formula & space group & system & theory & remark & result \\
\hline
KBiCrCl$_6$ & C2/c, monoclinic & - & r²SCAN+U+rVV10 shifted to the HSE06 gap & - & principal refractive index at 589 nm (axis inclined 12° to c) 1.79; n(589 nm, E nearly ⊥ ac) 1.85; index of refraction at 16° to the a-axis for a wavelength of 589 nm 1.85 \\
MgPt$_3$O$_8$ & R$\bar{3}$m, rhombohedral & neutral Cu at an interstitial site, simulation box of 48 atoms & r²SCAN+D3(BJ) & - & displacement d$_{max}$ of the most displaced host atom 1.394 Å \\
K$_3$IrF$_8$ & I4/mmm, tetragonal & - & HSE06 hybrid DFT & - & theoretical minimum direct energy gap 4.64 eV; bandgap calculated with spin–orbit coupling (SOC) 4.63 eV; theoretical E$_g$^dir (with SOC) 4.63 eV \\
SmScGe & I4/mmm & - & r2SCAN meta-GGA & - & PDOS(E$_F$) of samarium 5d orbitals per eV per atom of Sm 0.46; PDOS(E$_F$) of scandium 3d orbitals per eV per atom of Sc 0.82; PDOS(E$_F$) of germanium 4s orbitals per eV per atom of Ge 0.005; PDOS(E$_F$) of germanium 4p orbitals per eV per atom of Ge 0.11 \\
SnI$_2$ (tin(II) iodide) & C2/m, monoclinic & hole transport & r²SCAN + spin-orbit coupling & - & Seebeck coefficient at 600 K and a carrier concentration of 1e+18 cm⁻³ 629 μV/K; Seebeck coefficient at 600 K and a carrier concentration of 1e+19 cm⁻³ 432 μV/K; Seebeck coefficient at 600 K and a carrier concentration of 1e+20 cm⁻³ 243 μV/K; Seebeck coefficient at 600 K and a carrier concentration of 1e+21 cm⁻³ 85 μV/K \\
Al$_2$Se$_3$ (aluminum selenide) & P$\bar{3}$m1, trigonal & - & r²SCAN+rVV10 & - & energy barrier for interlayer sliding 1.81 meV/Å^2 \\
GaTaO$_4$ (gallium tantalate) & Pna2$_1$, orthorhombic & at a temperature of 300 K & r2SCAN meta-GGA & - & phonon thermal conductivity 4.3 W m-1 K-1; lattice contribution to thermal conductivity in the isotopically pure limit 4.3 W m-1 K-1; polycrystalline lattice thermal conductivity (100 nm grain size) 3.1 W m-1 K-1; thermal diffusivity due to phonons 1.5 mm²/s; volumetric specific heat at constant volume 2.89 MJ/(m³ K); specific-heat-weighted anharmonic phonon linewidth in percent of frequency 2.4 \\
AlIn3Te4 & I422 & - & HSE06 hybrid DFT & - & ΔE$_f$ -0.25 eV per atom \\
Fr$_3$CaMn$_2$F$_9$ & P$\bar{3}$m1, trigonal & - & r²SCAN+U shifted to the HSE06 gap & - & n$_∞$ 1.60; ion-clamped dielectric constant 2.56; index of refraction at 589 nm 1.61; birefringence in the long-wavelength limit 0.000; double refraction for 589 nm light 0.000; Abbe's number 76 \\
CsCu(SO$_4$)$_2$ & P$\bar{1}$, triclinic & - & r²SCAN + spin-orbit coupling & - & spin splitting of the valence band 0.00 meV; spin-splitting coefficient α$_{VB}$ 0.00 eV Å; conduction-band spin splitting 0.00 meV; linear spin-splitting coefficient of the conduction band 0.00 eV Å \\
CdGaF$_5$ & C2/c, monoclinic & spin-restricted & r2SCAN meta-GGA & - & density 4.82 g/cm³; cohesive energy of the solid 3.90 eV per atom \\
Y$_2$NiCoO$_6$ & P2$_1$/c, monoclinic & - & HSE06 hybrid DFT & - & magnitude of the largest Ni magnetic moment within atomic spheres 1.61 μ_B; magnitude of the largest Co magnetic moment within atomic spheres 1.24 μ_B \\
CrTa$_2$O$_6$ & P$\bar{1}$, triclinic & - & r²SCAN+U & - & nearest-neighbour bond length d(Ta–O) 1.95 Å; nearest-neighbour bond length d(Cr–O) 2.04 Å \\
La$_5$Rh$_4$ & Pnma, orthorhombic & (001)-oriented surface, terminated by 2 La, with 2 La and Rh beneath & r2SCAN meta-GGA & - & work function Φ 2.37 eV \\
HgZn5S6 & P3m1 & Bi substituting for S (site 5 of 6), 1 in 24 & r²SCAN+D3(BJ)-ATM & doubtful: the moment doesn't fit the electron count, so bands are partly filled on this k-mesh & theoretical gap between the highest occupied and lowest unoccupied levels 0.000 eV \\
Sc$_4$Ni$_5$Al & P4/mmm, tetragonal & - & r2SCAN meta-GGA & - & mean atoms-in-molecules (AIM) charge on Sc 1.48 e; mean atoms-in-molecules (AIM) charge on Ni -1.48 e; mean atoms-in-molecules (AIM) charge on Al 1.46 e \\